Crystal	Space group	System	Theory	Remark	Result
Y2CoNi	I41md	-	DFT (r2SCAN)	-	degree of spin polarisation of a current flowing in the best direction 22 %; maximum altermagnetic spin splitting 0.45 eV; mean altermagnetic band splitting 0.096 eV; stabilization energy of the best altermagnetic state over the best non-altermagnetic state 4.1 meV per magnetic atom
CuHg2BS4	I-4	-	DFT (r2SCAN)	-	Vzz(Cu) -1.31 ×10²¹ V/m²; asymmetry parameter η of the Cu EFG tensor 0.00; abs(CQ) for Cu 6.95 MHz; highest nuclear quadrupole resonance frequency of copper 3.47 MHz; asymmetry parameter η of the B EFG tensor 0.00
D019 Ni3In	-	-	DFT (r2SCAN)	-	shear modulus μ 65 GPa; elastic modulus (E) 173 GPa
BaZnPF	P4/nmm	Zn on Ba's site, in the growth that favours it most	r2SCAN with HSE06 band edges	-	defect formation energy at the valence band maximum (q = 0) 2.44 eV; defect formation energy at the valence band maximum (q = -1) 3.82 eV; defect formation energy at the valence band maximum (q = -2) 5.05 eV
Hf3TaMn4	P4/mmm	Nb substituting for Ta, 1 in 4	SevenNet-0 (machine-learned potential)	-	substitution energy 0.19 eV
Pb2MgUO6	P21/c	-	HSE06 with spin-orbit coupling where it matters, at 300 K	-	conduction-band DOS effective mass from HSE06 9.44 mₑ
Nb2Co2InBi	I-42d	-	DFT (r2SCAN)	-	11 component of the elastic stiffness tensor in Voigt notation 292 GPa; 12 component of the elastic stiffness tensor in Voigt notation 89.9 GPa; 13 component of the elastic stiffness tensor in Voigt notation 89.3 GPa; 33 component of the elastic stiffness tensor in Voigt notation 287 GPa; 44 component of the elastic stiffness tensor in Voigt notation 56.5 GPa; 66 component of the elastic stiffness tensor in Voigt notation 57.6 GPa
VRuB4	Pmmn	spin-orbit: if heavy	DFT (r2SCAN)	-	lowest principal value of ρe-ph at room temperature from r2SCAN with any correction for spin-orbit interaction 9.01 μΩ·cm; ρ_max/ρ_min over directions (r2SCAN, SOC-corrected where applicable) 7.25; resistivity due to phonon scattering at 77 K, calculated with Ziman's formula 0.85 μΩ·cm; phonon-limited TCR at room temperature (r2SCAN, including any SOC correction) 0.503 % per K; r2SCAN Drude scattering time τ of electrons at room temperature, including any SOC correction 18.3 fs; unscreened free-carrier plasma energy (r2SCAN meta-GGA, any SOC correction included) 3.81 eV
L12 Ni3Sn	-	Cu-for-Ni substitution, 1 in 24	DFT-PBEsol	-	substitution energy 0.17 eV
TaCuZn2	P4mm	-	hybrid DFT (HSE06)	-	volume per atom 14.6 Å3/atom
SrCuIn4	Cmcm	-	DFT (r2SCAN)	-	bulk elastic modulus 50 GPa
SrMg2Rh	R3m	-	hybrid DFT (HSE06)	doubtful: it includes the strain energy of another functional's geometry	E_form -0.30 eV per atom
Y2Zn2TaN5	P1	-	DFT (r2SCAN)	-	magnetic moment per atom 0.00 Bohr magnetons per atom
Nb12RhPt3	Pmmm	-	DFT (r2SCAN)	-	interband contribution to ε2 at 3 eV 18; interband contribution to ε2 at 5 eV 12
BaPt2In	R-3m	(11-20) surface, 4.6 Å film	DFT (r2SCAN)	-	electron work function 3.69 eV
P42/mnm MoO2(101) on Fm-3m Pd(111)	-	-	r2SCAN+rVV10	-	ideal work of separation (W_sep) 2.73 J/m2; smallest cross-interface atomic separation 2.16 Å